First-principles data

PET-OMAD-S (machine-learned potential) gives Al₃As₃GaP in Cm, No. 8 a cell volume V of 355.3 Å³ and a number of atoms in the cell of 16.
r2SCAN gives Fe3GaB4 in Pmmm a volume of the unit cell of 68.64 Å³, a number of formula units Z of 1 and a volume per atom of 8.580 Å³.
r2SCAN+rVV10 gives Hf₂NaTe₄ in P2/m, No. 10 a cell volume (Z = 1) of 213.1 Å³ and a volume per atom of 30.44 Å³.
r2SCAN+U predicts that Cu32Cd15PtO64 in C2 has a unit-cell volume (224 atoms) of 2381 Å³ and a volume per atom of 10.63 Å³.
mBEEF gives CaS₂Se₂Sr in Pnc2, No. 30 a conventional cell volume of 300.1 Å³, a number of formula units Z of 2 and a volume per atom of 25.01 Å³.
r2SCAN+U predicts that O₄V₃ in Fmmm, No. 69 has a volume of the unit cell (Z = 4) of 282.8 Å³.
PBE gives Zn₃P₂ (trizinc diphosphide) in Pn3̄m, No. 224 a volume of the unit cell of 187.2 Å³ and a number of formula units Z of 2.
rev-vdW-DF2 predicts that MoSe₅Te₃W₃ in P3m1, No. 156 has a unit cell volume of 267.7 Å³ and a number of formula units Z of 1.